Calculated properties

PET-OMAD-S (machine-learned potential) run on tetragonal SnSc2Mg (P4/mmm) finished: lowest optical phonon at the zone centre (negative if imaginary) = 141.6 cm⁻¹, mean linear thermal expansion coefficient at 300 K = 9.909 10⁻⁶/K, mean Grüneisen parameter at 300 K = 1.002, heat capacity at constant pressure at 300 K = 94.92 J/(mol K), entropy at 298.15 K = 130.88 J/(mol K)